[r2SCAN] TaNi9Sb2 (P4/mmm, tetragonal): maximum ρλ over the transport axes = 76.9 ×10⁻¹⁶ Ω m²
[r2SCAN] WRh6Pt2 (C2/m, monoclinic): maximum ρλ over the transport axes = 9.91 ×10⁻¹⁶ Ω m²
[r2SCAN] Sc2Zn3Al3 (Amm2, orthorhombic): maximum ρλ over the transport axes = 20.7 ×10⁻¹⁶ Ω m²
[r2SCAN] Y3Cu8Al3 (Immm, orthorhombic): maximum ρλ over the transport axes = 21.3 ×10⁻¹⁶ Ω m²
[r2SCAN] Sc4Ni2RhAu (R-3m, rhombohedral): maximum ρλ over the transport axes = 10.1 ×10⁻¹⁶ Ω m²
[r2SCAN] Y4Ni3Al16 (P4/mmm): maximum ρλ over the transport axes = 58.8 ×10⁻¹⁶ Ω m²
[r2SCAN] Y6GaSe3S2 (C2/m, monoclinic): maximum ρλ over the transport axes = 25.5 ×10⁻¹⁶ Ω m²
[r2SCAN] TaNb4B6 (Cmmm, orthorhombic): maximum ρλ over the transport axes = 13.9 ×10⁻¹⁶ Ω m²
[r2SCAN] Mg2CuIn (Amm2): maximum ρλ over the transport axes = 15.6 ×10⁻¹⁶ Ω m²
[r2SCAN] LaRh2Ga5 (Immm, orthorhombic): maximum ρλ over the transport axes = 20.6 ×10⁻¹⁶ Ω m²
[r2SCAN] Sc2MgCo2 (Immm, orthorhombic): maximum ρλ over the transport axes = 38.2 ×10⁻¹⁶ Ω m²
[r2SCAN] Au8In2Sn (Immm, orthorhombic): maximum ρλ over the transport axes = 18.7 ×10⁻¹⁶ Ω m²